DFT results

Co3AlCu2 in Amm2
functional: EAM (force field)
unit cell volume (Z = 2): 146.3 Å³

InAg2Sb in P4/mmm
functional: PET-OMAD-S (machine-learned potential)
unit cell volume: 91.13 Å³
number of atoms in the cell: 4